DFT results

compound & symmetry & system & measured & method & remark & result \\
\hline
GdBiCu2O2S2 & No. 99 & - & - & DFT-r2SCAN & - & electron effective mass m* 0.30 m0 \\
K2IrCl5·H2O & No. 62 & - & - & DFT-r2SCAN & - & bulk modulus B 18 GPa \\
VRuSb & No. 216 & at the lattice parameters of VFeSb & - & DFT-PBEsol & - & G_Hill 58.84 GPa; Young's modulus (Voigt–Reuss–Hill average) 166.0 GPa; elastic stiffness constant C11 399.7 GPa; elastic stiffness constant C12 264.8 GPa; elastic stiffness constant C44 53.71 GPa; Poisson's ratio from the Hill-averaged bulk and shear moduli 0.411 \\
CaCu2Sn2 & C2/m & - & - & DFT-r2SCAN & - & mean Ca on-site force constant 42 N/m; mean Cu on-site force constant 95 N/m; mean Sn on-site force constant 104 N/m \\
Li6ZnO4 & P42/nmc & - & - & DFT-r2SCAN & - & hole effective mass in the ab plane 3.1 m0; hole effective mass along [001] 4.8 m0 \\
C4H10CaN8O6 & No. 2 & - & - & r2SCAN+rVV10 & - & dNN(O–H) 0.97 Å; dNN(C–H) 1.08 Å; dNN(C–O) 1.25 Å; shortest N–N bond length 1.25 Å; dNN(C–N) 1.30 Å; dNN(Ca–O) 2.39 Å \\
CsSbS2(100) & No. 14 & Cs-terminated, with S beneath & - & r2SCAN+rVV10 & - & γ_surf 0.26 J m⁻² \\
fenaksite (KNaFeSi4O10) & - & - & - & r2SCAN+U & without LO-TO splitting & top zone-centre optical mode 1140 cm⁻¹ \\
Tl2AsCl5 & No. 107 & - & - & r2SCAN+rVV10 & - & effective mass of conduction electrons within the a–b plane 0.72 m0; me*[001] 0.81 m0 \\
Cu2MgSiSeS3 & No. 8 & point defect v_Si & - & DFT-HSE06 & - & ε(2+/1+) − Ev 0.47 eV; Ec − ε(2+/1+) 2.21 eV; ε(1−/2−) − Ev 1.38 eV; Ec − ε(1−/2−) 1.30 eV; ε(2−/3−) − Ev 1.91 eV; Ec − ε(2−/3−) 0.78 eV \\
LaIr2Zn2B & No. 123 & - & - & DFT-r2SCAN & - & imaginary part of the dielectric constant due to interband transitions at 3 eV 13; imaginary part of the dielectric constant due to interband transitions at 5 eV 8.1 \\
RbZn4P3 & P4/mmm & electrons & - & r2SCAN + SOC & The undoped crystal's own electrons and holes change the coefficient by 10 μV/K or more up to 10¹⁸ per cm³ at 600 K and up to 10¹⁹ at 900 K, and the second set's often at heavier doping and lower temperature too. Those values hang on the gap, and on giving electrons and holes the same relaxation time. r2SCAN usually makes a gap too narrow. HSE06 gives these bands a gap of 0.96 eV & Seebeck coefficient α for a doping density of 1e+18/cm³ at 600 K -320 μV/K; Seebeck coefficient α for a doping density of 1e+19/cm³ at 600 K -276 μV/K; Seebeck coefficient α for a doping density of 1e+20/cm³ at 600 K -92 μV/K \\
InAsO4 & Cmcm & - & InAsO4 (phase not stated): formation enthalpy = -233.8 kcal/mol (298 K) & DFT-HSE06 & - & formation energy -1.46 eV per atom \\
BaPd(PO4)2 & No. 12 & point defect F_O, Wyckoff position 4i (0.32, 0, 0.88) & - & r2SCAN with HSE06 band edges & further charges may be stable & ZPL energy for hole capture by the 0 charge state 1.55 eV; Franck–Condon shift for hole capture at charge 0 0.64 eV; average phonon energy for hole capture in charge state 0 71 meV; S (Huang–Rhys, lower bound) for h⁺ capture at q = 0 9.0; classical NMP hole-capture barrier (initial charge state 0) 0.33 eV; peak emission energy Eem for hole capture at charge 0 (if radiative) 0.91 eV \\
MnCo2ZnC & P4/mmm & - & - & DFT-r2SCAN & - & C 2p orbital occupancy per atom 3.6; mean energy of the filled carbon 2p states measured from the Fermi level -5.50 eV \\
MgCdSi2As4 & No. 82 & - & - & MACE-MPA-0 (machine-learned potential) & - & elastic stiffness constant C44 34.98 GPa; Poisson's ratio from the Hill-averaged bulk and shear moduli 0.338; aggregate compressional wave velocity VP 4.884 km/s; polycrystalline shear wave velocity 2.414 km/s; θD from elastic constants 278.1 K \\